Simulation summary

r²SCAN+rVV10 with HSE06 band edges run on barium triselenide [P-421m, no. 113], Sb_{Se}, site 2c at 0 0.5 0.17, in the growth that favours it most finished: charge-state +1 formation energy (E_F at the VB maximum) = 0.70 eV, charge-state 0 formation energy (E_F at the VB maximum) = 1.21 eV, charge-state -1 formation energy (E_F at the VB maximum) = 2.11 eV
r²SCAN+rVV10 with HSE06 band edges run on α-tin(II) selenide, Sn_{Se}, in the growth that favours it most (remark: further charges may be stable) finished: charge-state -2 formation energy (E_F at the VB maximum) = 2.88 eV
r²SCAN with HSE06 band edges run on PbTi2O6 (lead titanium oxide) [C2/m, no. 12], Pb_{i}, in equilibrium with the phases into which the crystal would decompose (remark: further charges may be stable) finished: charge-state +4 formation energy (E_F at the VB maximum) = -4.07 eV, charge-state +3 formation energy (E_F at the VB maximum) = -1.99 eV, charge-state +1 formation energy (E_F at the VB maximum) = 2.33 eV, charge-state 0 formation energy (E_F at the VB maximum) = 4.55 eV
r²SCAN with HSE06 band edges run on Be2PN3 [Cmc21, no. 36], Li_{i}, in the growth that favours it most (remark: further charges may be stable) finished: charge-state +1 formation energy (E_F at the VB maximum) = -0.68 eV, charge-state 0 formation energy (E_F at the VB maximum) = 4.52 eV
r²SCAN with HSE06 band edges run on InAlN2 [Pmc21], interstitial N, in equilibrium with the phases into which the crystal would decompose (remark: further charges may be stable) finished: charge-state +2 formation energy (E_F at the VB maximum) = 1.20 eV, charge-state +1 formation energy (E_F at the VB maximum) = 1.71 eV, charge-state 0 formation energy (E_F at the VB maximum) = 3.55 eV, charge-state -1 formation energy (E_F at the VB maximum) = 5.94 eV
r²SCAN with HSE06 band edges run on orthorhombic AGS, Ga_{S}, site 4a at 0.1 0.14 0.61, in the growth that favours it most (remark: further charges may be stable) finished: charge-state +3 formation energy (E_F at the VB maximum) = 0.47 eV, charge-state +1 formation energy (E_F at the VB maximum) = 1.48 eV, charge-state 0 formation energy (E_F at the VB maximum) = 2.79 eV, charge-state -1 formation energy (E_F at the VB maximum) = 4.73 eV, charge-state -2 formation energy (E_F at the VB maximum) = 7.51 eV
r²SCAN+rVV10 with HSE06 band edges run on BiScTe3 (bismuth scandium telluride) [R3m, no. 160], Bi_{Sc}, in the growth that favours it most (remark: further charges may be stable) finished: charge-state 0 formation energy (E_F at the VB maximum) = -0.05 eV
r²SCAN with HSE06 band edges run on α-La2W2O9, La_{i}, in the growth that favours it most finished: charge-state +3 formation energy (E_F at the VB maximum) = -5.81 eV, charge-state +2 formation energy (E_F at the VB maximum) = -2.33 eV, charge-state 0 formation energy (E_F at the VB maximum) = 5.12 eV, charge-state -1 formation energy (E_F at the VB maximum) = 9.94 eV
r²SCAN+rVV10 with HSE06 band edges run on 2H-tungsten(IV) selenide, Li_{i}, in the growth that favours it most finished: charge-state +1 formation energy (E_F at the VB maximum) = 0.31 eV, charge-state 0 formation energy (E_F at the VB maximum) = 1.75 eV
r²SCAN with HSE06 band edges run on SrCa3O4 (strontium calcium oxide) [Pm-3m, no. 221], Li_{Ca}, in the growth that favours it most (remark: further charges may be stable) finished: charge-state +1 formation energy (E_F at the VB maximum) = 1.89 eV, charge-state 0 formation energy (E_F at the VB maximum) = 1.55 eV, charge-state -1 formation energy (E_F at the VB maximum) = 2.33 eV
r²SCAN with HSE06 band edges run on Y3ScO6 (yttrium scandium oxide) [Ia-3, no. 206], F_{O}, in the growth that favours it most finished: charge-state +1 formation energy (E_F at the VB maximum) = -4.27 eV
r²SCAN+rVV10 with HSE06 band edges run on Cd3BeTe4 [I-42m], Be vacancy, in the growth that favours it most finished: charge-state +2 formation energy (E_F at the VB maximum) = 1.68 eV, charge-state 0 formation energy (E_F at the VB maximum) = 1.68 eV, charge-state -1 formation energy (E_F at the VB maximum) = 2.06 eV, charge-state -2 formation energy (E_F at the VB maximum) = 2.61 eV
r²SCAN+rVV10 with HSE06 band edges run on CsNb4Br11 [Pmma], O on Br's site, site 4j at 0.09 0.5 0.22, in the growth that favours it most finished: charge-state +1 formation energy (E_F at the VB maximum) = 0.96 eV, charge-state 0 formation energy (E_F at the VB maximum) = 1.06 eV, charge-state -1 formation energy (E_F at the VB maximum) = 1.97 eV
r²SCAN with HSE06 band edges run on arsenopyrite-type RuSbTe, V_{Ru}, in the growth that favours it most (remark: further charges may be stable) finished: charge-state +2 formation energy (E_F at the VB maximum) = 1.72 eV, charge-state +1 formation energy (E_F at the VB maximum) = 1.52 eV, charge-state 0 formation energy (E_F at the VB maximum) = 2.03 eV, charge-state -1 formation energy (E_F at the VB maximum) = 2.66 eV, charge-state -4 formation energy (E_F at the VB maximum) = 5.98 eV
r²SCAN+rVV10 with HSE06 band edges run on CdZnTe2 (cadmium zinc telluride) [P3m1, no. 156], In_{Cd}, in the growth that favours it most finished: charge-state +1 formation energy (E_F at the VB maximum) = -0.69 eV, charge-state -1 formation energy (E_F at the VB maximum) = 2.40 eV
r²SCAN with HSE06 band edges run on BaZn2(PO4)2 [P21/c, no. 14], V_{Zn}, site 4e at 0.43 0.07 0.71, in the growth that favours it most finished: charge-state +2 formation energy (E_F at the VB maximum) = 2.76 eV, charge-state +1 formation energy (E_F at the VB maximum) = 3.78 eV, charge-state 0 formation energy (E_F at the VB maximum) = 4.37 eV, charge-state -1 formation energy (E_F at the VB maximum) = 4.93 eV, charge-state -2 formation energy (E_F at the VB maximum) = 7.76 eV
r²SCAN with HSE06 band edges run on scheelite strontium tungsten oxide [I41/a, no. 88], Sr_{i}, in the growth that favours it most (remark: further charges may be stable) finished: charge-state +2 formation energy (E_F at the VB maximum) = -3.29 eV, charge-state +1 formation energy (E_F at the VB maximum) = 0.76 eV, charge-state 0 formation energy (E_F at the VB maximum) = 5.58 eV
r²SCAN with HSE06 band edges run on Cu2HgGeSe2S2 [C2, no. 5], La_{Hg}, in the growth that favours it most finished: charge-state +1 formation energy (E_F at the VB maximum) = 0.93 eV, charge-state 0 formation energy (E_F at the VB maximum) = 1.69 eV
r²SCAN with HSE06 band edges run on lithium nitridoborate [P21/c, no. 14], V_{B}, in the growth that favours it most (remark: further charges may be stable) finished: charge-state -3 formation energy (E_F at the VB maximum) = 11.61 eV
r²SCAN+rVV10 with HSE06 band edges run on wurtzite InSb [P63mc], Sn on In's site, in the growth that favours it most finished: charge-state +1 formation energy (E_F at the VB maximum) = -0.01 eV, charge-state 0 formation energy (E_F at the VB maximum) = 0.36 eV
r²SCAN+rVV10 with HSE06 band edges run on In4AsP3 [Amm2, no. 38], V_{In}, site 2a at 0 0 0, in the growth that favours it most (remark: further charges may be stable) finished: charge-state +1 formation energy (E_F at the VB maximum) = 1.79 eV, charge-state 0 formation energy (E_F at the VB maximum) = 2.76 eV, charge-state -1 formation energy (E_F at the VB maximum) = 3.76 eV, charge-state -2 formation energy (E_F at the VB maximum) = 4.52 eV, charge-state -3 formation energy (E_F at the VB maximum) = 5.27 eV
r²SCAN with HSE06 band edges run on ordered inverse spinel dizinc titanate, V_{Zn}, site 4a at 0 0.24 0, in the growth that favours it most finished: charge-state +3 formation energy (E_F at the VB maximum) = 1.24 eV, charge-state +2 formation energy (E_F at the VB maximum) = 1.75 eV, charge-state +1 formation energy (E_F at the VB maximum) = 2.54 eV, charge-state -2 formation energy (E_F at the VB maximum) = 5.23 eV
r²SCAN with HSE06 band edges run on CdAl4As4Se [R3m, no. 160], As_{Se}, in the growth that favours it most (remark: further charges may be stable) finished: charge-state 0 formation energy (E_F at the VB maximum) = 0.77 eV, charge-state -1 formation energy (E_F at the VB maximum) = 1.50 eV
r²SCAN with HSE06 band edges run on Mg2AsN3 [Cmc21, no. 36], Al_{Mg}, in equilibrium with the phases into which the crystal would decompose finished: charge-state +1 formation energy (E_F at the VB maximum) = -1.16 eV, charge-state -1 formation energy (E_F at the VB maximum) = 6.05 eV
r²SCAN with HSE06 band edges run on Na2HgO2 [I4/mmm], Li on Hg's site, in the growth that favours it most (remark: further charges may be stable) finished: charge-state -1 formation energy (E_F at the VB maximum) = 2.88 eV
r²SCAN with HSE06 band edges run on SnGeO4 [Cmmm, no. 65], F_{O}, site 4i at 0 0.32 0, in the growth that favours it most finished: charge-state +1 formation energy (E_F at the VB maximum) = -2.49 eV, charge-state 0 formation energy (E_F at the VB maximum) = 0.46 eV
r²SCAN+rVV10 with HSE06 band edges run on PtOF2 [Pca21, no. 29], V_{F}, site 4a at 0.15 0.38 0.12, in equilibrium with the phases into which the crystal would decompose (remark: further charges may be stable) finished: charge-state 0 formation energy (E_F at the VB maximum) = 0.43 eV
r²SCAN with HSE06 band edges run on CuScHfSe4 (copper scandium hafnium selenide) [Imma, no. 74], Zr_{Sc}, in the growth that favours it most (remark: further charges may be stable) finished: charge-state +1 formation energy (E_F at the VB maximum) = -0.29 eV, charge-state 0 formation energy (E_F at the VB maximum) = 0.29 eV
r²SCAN+rVV10 with HSE06 band edges run on In7GaP8 (indium gallium phosphide) [F-43m, no. 216], Sn_{In}, site 4a at 0 0 0, in the growth that favours it most finished: charge-state +1 formation energy (E_F at the VB maximum) = -0.84 eV, charge-state 0 formation energy (E_F at the VB maximum) = 0.56 eV
r²SCAN with HSE06 band edges run on Ba8Al10O5(BO3)12 [P-1, no. 2], Be_{B}, site 2i at 0.32 0.15 0.09, in the growth that favours it most (remark: further charges may be stable) finished: charge-state +1 formation energy (E_F at the VB maximum) = 2.29 eV, charge-state 0 formation energy (E_F at the VB maximum) = 1.81 eV, charge-state -1 formation energy (E_F at the VB maximum) = 3.69 eV
r²SCAN with HSE06 band edges run on La3CuGeS7 [P63], Fe on Cu's site, in the growth that favours it most finished: charge-state +2 formation energy (E_F at the VB maximum) = -1.66 eV, charge-state +1 formation energy (E_F at the VB maximum) = -0.93 eV, charge-state 0 formation energy (E_F at the VB maximum) = 0.76 eV, charge-state -1 formation energy (E_F at the VB maximum) = 3.28 eV
r²SCAN+rVV10 with HSE06 band edges run on WZ indium(III) phosphide, H_{i}, in the growth that favours it most finished: charge-state +1 formation energy (E_F at the VB maximum) = 0.96 eV, charge-state -1 formation energy (E_F at the VB maximum) = 3.23 eV